DFT results

When a substitutional Er impurity at the Pb site in clausthalite (PbSe) is calculated with HSE06 (remark: further charges may be stable; 4f levels left out), the trap level E$_t$ − E$_v$ (0/+1) is 0.72 eV and the trap depth E$_c$ − E$_t$ (0/+1) is 0.00 eV.

We ran r2SCAN on Ti2CrCoIr2Ga2 [P-4m2] and found that its absolute local spin moment on Cr including SOC is 2.70 Bohr magnetons, its absolute local spin moment on Co including SOC is 1.60 Bohr magnetons and its total spin moment M$_{spin}$ with spin–orbit coupling (SOC) is 0.99 μB per formula unit.

When O$_6$TaTi$_2$ [No. 102] is calculated with r2SCAN+U, the average QTAIM atomic volume of Ti is 7.5 Å³, the average QTAIM atomic volume of Ta is 8.9 Å³ and the average QTAIM atomic volume of O is 12.6 Å³.

We ran r2SCAN on Al$_2$SiZr [No. 139] and found that its main component V$_{zz}$ of the EFG tensor at Zr is -3.77 ×10²¹ V/m², its EFG asymmetry (Zr) is 0.00, its magnitude of the Zr quadrupole coupling constant is 16.1 MHz, its frequency of the uppermost Zr NQR line is 4.82 MHz, its main component V$_{zz}$ of the EFG tensor at Al is 0.27 ×10²¹ V/m² and its EFG asymmetry (Al) is 0.00.

When the 2D heterostructure WSTe/PtSSe is calculated with r2SCAN+rVV10 with HSE06 band edges, the band offset CBM(WSTe) − CBM(PtSSe) is 0.837 eV.

We ran r2SCAN on Li$_2$Nb$_4$O$_{13}$Sr$_2$ [No. 139] and found that its average QTAIM atomic volume of Li is 3.2 Å³, its average QTAIM atomic volume of Sr is 15.4 Å³, its average QTAIM atomic volume of Nb is 8.9 Å³ and its average QTAIM atomic volume of O is 14.5 Å³.

When Al$_3$CuGe$_2$Ti$_3$ [No. 189] is calculated with r2SCAN, the main component V$_{zz}$ of the EFG tensor at Ti is 1.15 ×10²¹ V/m², the EFG asymmetry (Ti) is 0.10, the magnitude of the Ti quadrupole coupling constant is 6.87 MHz, the frequency of the uppermost Ti NQR line is 1.47 MHz, the main component V$_{zz}$ of the EFG tensor at Cu is -0.92 ×10²¹ V/m² and the EFG asymmetry (Cu) is 0.00.

When Fe4IrGa [P4/mmm] is calculated with r2SCAN, the N(E$_F$) including spin-orbit coupling is 0.50 per eV per atom.